Simulation summary

When Co2Ti10CN4I3 in P-4m2 (wavelength: 555, thickness: 200) is calculated with r²SCAN, from the optical spectrum, the Drude plasma frequency is 2.22 eV. When ZrNbCu in P4/nmm, no. 129 is calculated with r²SCAN, from the optical spectrum, the Drude plasma frequency is 5.05 eV. We ran r²SCAN+rVV10, from the optical spectrum on LiTa8Mo4N16 in P4/mmm, no. 123 and found that its Drude plasma frequency is 6.42 eV. We ran r²SCAN+rVV10, from the optical spectrum on In3Se4 in R-3m, no. 166 (wavelength: 633, thickness: 10) and found that its Drude plasma frequency is 3.38 eV.